Calculated properties

1. tetragonal Sn₃InNi₄La₂ (P4̄m2, #115): r2SCAN per-atom electron population of the occupied Sn(5p) states 2.9, DOS-weighted average of E − EF over occupied Sn 5p states -2.77 eV
2. orthorhombic Bi₂SrF₁₁ (Ibam, #72): r2SCAN per-atom electron population of the occupied Bi(6s) states 1.2, DOS-weighted average of E − EF over occupied Bi 6s states -9.28 eV, per-atom electron population of the occupied Bi(6p) states 0.8, DOS-weighted average of E − EF over occupied Bi 6p states -5.49 eV, per-atom electron population of the occupied F(2p) states 5.6, DOS-weighted average of E − EF over occupied F 2p states -3.48 eV
3. monoclinic Ga₃O₃N (Pm, #6): r2SCAN per-atom electron population of the occupied Ga(4s) states 0.6, occupied Ga 4s band center relative to the valence band maximum -7.04 eV, per-atom electron population of the occupied Ga(4p) states 0.8, occupied Ga 4p band center relative to the valence band maximum -4.30 eV, per-atom electron population of the occupied O(2p) states 4.9, occupied O 2p band center relative to the valence band maximum -4.06 eV
4. orthorhombic MnK₂Te₂ (Ibam, #72): r2SCAN+rVV10 per-atom electron population of the occupied K(3p) states 6.0, occupied K 3p band center relative to the valence band maximum -13.75 eV, per-atom electron population of the occupied Mn(3d) states 5.4, occupied Mn 3d band center relative to the valence band maximum -2.54 eV, per-atom electron population of the occupied Te(5s) states 1.8, occupied Te 5s band center relative to the valence band maximum -9.93 eV
5. trigonal Ag₂Pt (P3̄m1, #164): r2SCAN per-atom electron population of the occupied Pt(5d) states 9.1, DOS-weighted average of E − EF over occupied Pt 5d states -2.81 eV, per-atom electron population of the occupied Ag(4d) states 9.9, DOS-weighted average of E − EF over occupied Ag 4d states -4.73 eV
6. monoclinic Fe₂TaB₂ (P2₁/m, #11): r2SCAN per-atom electron population of the occupied Ta(5d) states 3.9, DOS-weighted average of E − EF over occupied Ta 5d states -3.51 eV, per-atom electron population of the occupied Fe(3d) states 6.8, DOS-weighted average of E − EF over occupied Fe 3d states -2.74 eV, per-atom electron population of the occupied B(2p) states 2.7, DOS-weighted average of E − EF over occupied B 2p states -4.64 eV
7. tetragonal In₃Pd₄Sc (I4/mmm, #139): r2SCAN per-atom electron population of the occupied In(5p) states 2.2, DOS-weighted average of E − EF over occupied In 5p states -3.48 eV
8. Sr7Br2Cl12 (P-6): r2SCAN+rVV10 per-atom electron population of the occupied Br(4p) states 5.8, occupied Br 4p band center relative to the valence band maximum -0.42 eV, per-atom electron population of the occupied Cl(3p) states 5.8, occupied Cl 3p band center relative to the valence band maximum -1.47 eV
9. InHf5S8 (C2/m): r2SCAN per-atom electron population of the occupied In(5s) states 1.8, DOS-weighted average of E − EF over occupied In 5s states -4.42 eV, per-atom electron population of the occupied In(5p) states 0.9, per-atom electron population of the occupied Hf(5d) states 2.9, per-atom electron population of the occupied S(3p) states 4.6, DOS-weighted average of E − EF over occupied S 3p states -4.64 eV
10. orthorhombic Rh₅Sb (Cmmm, #65): r2SCAN per-atom electron population of the occupied Rh(4d) states 8.3, DOS-weighted average of E − EF over occupied Rh 4d states -2.79 eV, per-atom electron population of the occupied Sb(5s) states 1.5, DOS-weighted average of E − EF over occupied Sb 5s states -10.93 eV, per-atom electron population of the occupied Sb(5p) states 3.1, DOS-weighted average of E − EF over occupied Sb 5p states -5.25 eV
11. monoclinic CsBiC₂O₆ (C2/c, #15): r2SCAN per-atom electron population of the occupied Cs(5p) states 6.0, occupied Cs 5p band center relative to the valence band maximum -6.02 eV, per-atom electron population of the occupied Bi(6s) states 1.9, occupied Bi 6s band center relative to the valence band maximum -8.18 eV, per-atom electron population of the occupied Bi(6p) states 1.2, occupied Bi 6p band center relative to the valence band maximum -4.14 eV
12. rhombohedral In₂Rh₃Se₂ (R3̄m, #166): r2SCAN per-atom electron population of the occupied Se(4p) states 4.2, DOS-weighted average of E − EF over occupied Se 4p states -4.11 eV